Computed values

PdCuTe3 [No. 164] by r²SCAN+rVV10 => cell volume 243.4 Å³, number of atoms in the cell 10
tin dioxide [No. 180] by PET-OMAD-S (machine-learned potential) => cell volume 202.6 Å³, number of formula units Z 3
In2Au3Pd3Ni [No. 8] by r2SCAN => cell volume (18 atoms) 294.4 Å³
AgScS2 [R3m] by PET-OMat-S (machine-learned potential) => cell volume (hexagonal axes, 12 atoms) 253.5 Å³
ordered W0.5Mo0.5O2 [No. 187] by PBE+D3(BJ) => cell volume (6 atoms) 68.72 Å³
CaCo2O4 [I41/a] by r²SCAN+U => cell volume (Z = 4) 309.4 Å³
FeMn2Ge [No. 40] by SevenNet-0 (machine-learned potential) => cell volume (16 atoms) 188.7 Å³
InN [F-43m] by PBE => cell volume 129.0 Å³, number of atoms in the cell 8
Bi2YO4I [No. 123] by PBEsol => cell volume 144.1 Å³, number of formula units Z 1
MoWC [No. 119] by PBEsol => cell volume (Z = 4) 145.9 Å³
ordered Rb2Te0.5Se0.5 [No. 123] by HSE06 => cell volume 287.2 Å³, number of atoms in the cell 6
ReNb2S4Se2 [No. 156] by rVV10 => cell volume (9 atoms) 187.1 Å³